{"formula": "In3GaF6", "sg": "Fmmm", "case": "holes", "xc": "HSE06+SOC", "absolute Seebeck coefficient S(T = 600 K) at doping level N = 1e+18 cm⁻³ [μV/K]": 636, "absolute Seebeck coefficient S(T = 600 K) at doping level N = 1e+19 cm⁻³ [μV/K]": 438, "absolute Seebeck coefficient S(T = 600 K) at doping level N = 1e+20 cm⁻³ [μV/K]": 242, "absolute Seebeck coefficient S(T = 600 K) at doping level N = 1e+21 cm⁻³ [μV/K]": 86}